Simulation summary

## Mg5S3SeTe (Imm2)
HSE06 results
remark: without LO-TO splitting
highest phonon wavenumber at q = 0 (without LO–TO splitting): 382 cm-1

## Ti4Ge2CO (P-3m1)
r2SCAN results
formation enthalpy: -1.2 eV/atom